According to r2SCAN, Sb2O3 [Ama2] has a unit cell volume (Z = 4) of 394.0 Å³.
At the r2SCAN level, AcPd2Si2 [C2/c] shows a unit cell volume (20 atoms) of 400.6 Å³ and a volume per atom of 20.03 Å³.